1. Ra₂ZrTiO₆ [Amm2], temperature: 1000: self-consistent phonons (a learned potential corrected by PBEsol, on DFT's structure as the potential relaxed it when warm) vibrational entropy at 1000 K (SCPH, PBEsol-corrected ML potential) 519 J/(mol K), temperature above which SCPH gives no imaginary phonon modes (PBEsol-corrected potential) 0.0 K